Formula & Symmetry & System & Method & Result \\
\hline
WTi2O6 & C2 & - & PBEsol+DMFT & electronic specific heat coefficient 26.946 mJ/(mol K²) \\
AlGa$_3$O$_6$ & P-1 & - & DFT-r2SCAN & V(300 K) 10.27 Å³ per atom; crystal density (300 K) 5.37 g/cm^3; static bulk modulus B$_0$ 187 GPa; 0 K bulk modulus 183 GPa; 300 K bulk modulus 182 GPa; heat capacity C$_p$ at 300 K 178 J/(mol K) \\
Ca2Au3 & P4/mbm & - & DFT-r2SCAN & distance to the convex hull 30 meV atom⁻¹; energy of cohesion 3.67 eV/atom; N(E$_F$) 0.33 per eV per atom; band value of the electronic specific heat coefficient 3.85 mJ/(mol K²); ρ$_{calc}$ 9.61 g/cm^3; ΔE$_f$ with SOC -0.773 eV/atom \\
Ag3InCl2F6 & C2/m & - & DFT-r2SCAN & distance to the convex hull 52 meV atom⁻¹; energy of cohesion 3.14 eV/atom; N(E$_F$) 0.13 per eV per atom; band value of the electronic specific heat coefficient 3.8 mJ/(mol K²); ρ$_{calc}$ 5.13 g/cm^3 \\
MgNi3S4 & P-43m & +1.5% shear strain between [001] and [110] & PBEsol+DMFT & electronic specific heat coefficient 22.712 mJ/(mol K²) \\
InMgYCa & F-43m & - & DFT-r2SCAN & distance to the convex hull 37 meV atom⁻¹; energy of cohesion 2.96 eV/atom; N(E$_F$) 0.44 per eV per atom; band value of the electronic specific heat coefficient 4.12 mJ/(mol K²); ρ$_{calc}$ 4.03 g/cm^3 \\
VB$_4$ & Immm & - & PBEsol+DMFT & electronic specific heat coefficient 4.560 mJ/(mol K²) \\
Ti$_2$NbZrGe$_2$ & I4mm & - & PBEsol+DMFT & electronic specific heat coefficient 16.248 mJ/(mol K²) \\
Cu$_3$Ni & Pmmm & - & DFT-r2SCAN & distance to the convex hull 29 meV atom⁻¹; energy of cohesion 4.06 eV/atom; N(E$_F$) 0.48 per eV per atom; band value of the electronic specific heat coefficient 4.52 mJ/(mol K²); ρ$_{calc}$ 9.30 g/cm^3 \\
InAu$_5$Sr$_{12}$ & Immm & - & DFT-r2SCAN & distance to the convex hull 45 meV atom⁻¹; energy of cohesion 2.81 eV/atom; N(E$_F$) 0.75 per eV per atom; band value of the electronic specific heat coefficient 31.9 mJ/(mol K²); ρ$_{calc}$ 5.44 g/cm^3; ΔE$_f$ with SOC -0.530 eV/atom \\
In3PAs2 & I4/mmm & - & DFT-PBEsol & minimum optical phonon frequency ω$_{min}$ at the Γ point (imaginary modes negative) 34.08 cm⁻¹; mean linear expansion coefficient α at 300 K 17.21 ppm/°C; Grüneisen parameter at 300 K 2.087; C$_p$(300 K) 152.22 J/(mol K); S(298.15 K) 263.40 J/(mol K) \\
RuSc$_3$ & Pnma & - & DFT-r2SCAN & distance to the convex hull 12 meV atom⁻¹; energy of cohesion 4.97 eV/atom; N(E$_F$) 0.68 per eV per atom; band value of the electronic specific heat coefficient 6.44 mJ/(mol K²); ρ$_{calc}$ 4.62 g/cm^3 \\
Co2Ga3 & I4/mmm & double counting: fixed, bands: pbesol, kelvin: 600 & PBEsol+DMFT at 600 K with a fixed double counting & spectral weight on magnetic ions normalised to the total at the poorer edge of the DMFT energy gap, assigned 0 if there is no gap or a broad band sets it 0.00 %; electronic heat capacity coefficient by DMFT 19.5 mJ/(mol K²) \\
Sc$_2$Se$_3$ & C2/m & - & DFT-r2SCAN & 50 K vibrational entropy 15.5 J/(mol K); 100 K vibrational entropy 55.5 J/(mol K); 200 K vibrational entropy 122.5 J/(mol K); 298 K vibrational entropy 168.0 J/(mol K); 600 K vibrational entropy 252.5 J/(mol K); 1000 K vibrational entropy 316.0 J/(mol K) \\
AlNi$_4$Si$_3$ & P-6m2 & double counting: fixed, bands: r2scan, kelvin: 600 & r2SCAN+DMFT at 600 K with a fixed double counting & spectral weight on magnetic ions normalised to the total at the poorer edge of the DMFT energy gap, assigned 0 if there is no gap or a broad band sets it 0.00 %; electronic heat capacity coefficient by DMFT 4.0 mJ/(mol K²) \\
InPa$_2$Sb$_3$ & P-4m2 & - & r2SCAN+rVV10 & distance to the convex hull 0.0 meV atom⁻¹; energy of cohesion 4.69 eV/atom; N(E$_F$) 0.50 per eV per atom; band value of the electronic specific heat coefficient 7.08 mJ/(mol K²); ρ$_{calc}$ 9.73 g/cm^3; ΔE$_f$ with SOC -0.597 eV/atom \\